Calculated properties

* IrCd2Sn2 [Aea2, orthorhombic], (1+1) SL: DFT-PBEsol average distance d_avg from Cd to the 9 nearest atoms 3.109 Å